Computed values

KNaS2O7 (P-1), holes by HSE06 + SOC (remark: The holes are so heavy that they may hop rather than move in bands, which the calculation assumes) -> Seebeck coefficient at 300 K and a carrier concentration of 1e+18 cm⁻³ 790 μV K⁻¹, Seebeck coefficient at 300 K and a carrier concentration of 1e+19 cm⁻³ 592 μV K⁻¹, Seebeck coefficient at 300 K and a carrier concentration of 1e+20 cm⁻³ 394 μV K⁻¹, Seebeck coefficient at 300 K and a carrier concentration of 1e+21 cm⁻³ 200 μV K⁻¹
CuIn4AlSe8 (P-42m) by r²SCAN+rVV10 and r²SCAN (remark: signs depend on the cell's orientation) -> piezoelectric strain coefficient d14 -10.0 pC/N, piezoelectric strain coefficient d36 -7.6 pC/N
Cs14(Te3)(PO4)4 (P1, triclinic) by r²SCAN -> theoretical band gap 1.06 eV
MgCr3(SO4)6 (R3, rhombohedral) by r²SCAN+U -> pressure derivative of the band gap 33.5 meV/GPa, theoretical slope of Eg versus the natural logarithm of volume -1.94 eV, theoretical slope of the minimum direct gap vs. ln(V/V0) -2.16 eV, d ln M/d ln V 0.25, K 58.1 GPa
a-Si25.7Al6.3Mg5.5Ca4.6O31.8N26.1 by r²SCAN+rVV10 (remark: a learned potential made the glass) -> harmonic heat capacity at 500 K 0.964 kJ/(kg K), harmonic heat capacity at 600 K 1.02 kJ/(kg K)
NiGeSe (P2_1/c, monoclinic) by r²SCAN (remark: metallic, and in good metals electrons carry most of the heat) -> Pugh ratio (K/G) 1.76, speed of sound (longitudinal) 5.24 km/s, transverse elastic wave velocity vt 2.98 km/s, Debye velocity 3.31 km/s, ΘD 386 K, lower limit of lattice thermal conductivity 0.95 W/(m K)
calcium palladium silicide (CaPd3Si2) (Imma, orthorhombic) by HSE -> theoretical band gap 0.00 eV
intermetallic Sr4RhAu (P4/mmm, tetragonal), superlattice period 1 + 1 by HSE -> theoretical band gap 0.00 eV
yttrium iron carbide (Y2FeC4) (Ibam, orthorhombic) by r²SCAN -> vibrational free energy at 50 K 81 meV per atom, vibrational free energy at 100 K 80 meV per atom, vibrational free energy at 200 K 72 meV per atom, vibrational free energy at 298 K 57 meV per atom, vibrational free energy at 600 K -22 meV per atom, vibrational free energy at 1000 K -180 meV per atom
calcium rhodium boride (CaRh3B2) (P6/mmm, hexagonal) by r²SCAN -> plasma energy 3.82 eV, rms band velocity at the Fermi level 6.49 ×10⁵ m/s, λ × ρ0 22.7 ×10⁻¹⁶ Ω m², lowest plasma frequency ωp 3.42 eV, largest intraband plasma frequency 4.51 eV, ρ × λ (best axis) 16.6 ×10⁻¹⁶ Ω m²
intermetallic Co4Al3Sn (P4/mmm, tetragonal) by LDA -> density of electronic states g(E) within roughly 0.2 eV on either side of the Fermi level 0.524 states/eV per atom
calcium iron fluoride (CaFeF5) (C2/c, monoclinic) by r²SCAN+U -> stiffness matrix element C46 -11.2 GPa
Sc2SiGeSe6 (R3, rhombohedral) by PET-OMAD-S+D3(BJ) (machine-learned potential) -> bulk modulus 41 GPa
potassium sodium tin chloride (K2NaSnCl5) (Cmc2_1, orthorhombic) by r²SCAN+rVV10 -> ΔHf -1.84 eV/atom
Al2B6N5P3 (P3m1, trigonal) by GGA-PBEsol -> arithmetic mean of the Voigt and Reuss shear moduli 137.2 GPa, isotropic Young's modulus in the Voigt–Reuss–Hill (VRH) scheme 338.0 GPa, elastic stiffness constant C11 382.2 GPa, elastic stiffness constant C12 129.7 GPa, elastic stiffness constant C13 74.61 GPa, elastic stiffness constant C33 583.2 GPa
MgS (P63mc) by PBE0 -> theoretical minimum direct energy gap 5.278 eV